DFT results

When orthorhombic SiS2 (space group Ibam) is calculated with r2SCAN+rVV10, the F_vib(50 K) is 56 meV atom⁻¹, the F_vib(100 K) is 53 meV atom⁻¹, the F_vib(200 K) is 39 meV atom⁻¹, the F_vib(298 K) is 16 meV atom⁻¹, the F_vib(600 K) is -89 meV atom⁻¹ and the F_vib(1000 K) is -286 meV atom⁻¹. We ran r2SCAN on the interface between Mg and AlSb (110) and found that its interface energy E_int is 0.18 J/m^2. When CaCu3Al2Os2O12 (space group Pn-3) is calculated with r2SCAN+U, the E_f is -1.9 eV/atom. When Sc6CoSb2 (space group P-62m) is calculated with r2SCAN, the modulus of rigidity (G) is 46.5 GPa, the E-modulus is 116 GPa, the Poisson's ratio ν is 0.25, the D_calc is 4.82 g/cm3, the bulk modulus of elasticity is 77.6 GPa and the universal elastic anisotropy index is 0.18. When ThCr2Si2-type SrPd2Sb2 is calculated with r2SCAN, the D_calc is 7.59 g/cm3. When BiTiS2 (space group R-3m) is calculated with r2SCAN, the magnetic moment per atom is 0.0 μB per atom. We ran r2SCAN on Ba2PtZn6 (space group P-3m1) and found that its ratio of absorption cross-section to particle volume for a small sphere suspended in water at wavelengths of 400 to 700 nm is 25 μm²/μm³ and its ratio of absorption cross-section to particle volume for a small sphere suspended in water at wavelengths of 700 to 1350 nm is 5.5 μm²/μm³. When Y6MgCo2 (space group Immm) is calculated with r2SCAN, the computed E_gap is 0.0 eV. We ran r2SCAN+rVV10 shifted to the HSE06 gap on Sn3Se2S2 (space group C2/m) and found that its computed onset–gap separation (E_onset − E_gap) is 0.60 eV, its direct-transition absorption onset at α = 10 × 10⁴ cm⁻¹ is 2.62 eV, its direct optical absorption coefficient α at λ = 589 nm is 5.1 per μm and its theoretical maximum power conversion efficiency of a 0.5 μm thick solar cell from direct absorption is 16.5 %. We ran r2SCAN+rVV10 on NpCl2F (space group Cm) and found that its Np spin moment magnitude (with SOC) is 3.35 μ_B and its net spin moment μS from a spin-orbit calculation is 3.88 μB per formula unit. When 2H-CrS2 (strained +5.4% in shear between [11-20] and [0001]) is calculated with LDA, the lowest q = 0 optical phonon frequency ν_opt (minus sign if imaginary) is 14.25 cm^-1. When a H_i center in Cu2HgSiTe2Se2 (space group C2) (optimal growth conditions for forming the defect) is calculated with r2SCAN+rVV10 with HSE06 band edges, the formation energy in the +1 charge state with the Fermi level at the valence band maximum is 1.28 eV and the formation energy in the -1 charge state with the Fermi level at the valence band maximum is 2.09 eV. When Sr3Mg7Zn2 (space group R-3m) is calculated with r2SCAN, the incompressibility is 32 GPa. When the (100) ZrCoSi surface (space group Pnma) (t_film = 6.4 Å) is calculated with vdW-DF-cx, the computed E_gap is 0.0 eV. When Sr6Pd2Cu (space group C2/m) is calculated with r2SCAN+rVV10, the ρλ product along the least favorable axis is 35.8 ×10⁻¹⁶ Ω m². When Rh3Ir7 (space group C2/m) is calculated with r2SCAN, the D(EF) is 0.96 per eV per atom.